Computed values

When Ag2CdSnSe2Te2 (C2) is calculated with r2SCAN meta-GGA, the mean Cd-site bond distance (CN = 4) is 2.775 Å.